* CrSeI in Pmmn: r2SCAN+rVV10 fit to orders magnon band width W<sub>mag</sub> (fit to spin configurations) 92 meV, Weiss constant from a fit to ordered spin states 376 K, mean-field magnetic ordering temperature from energy mapping 376 K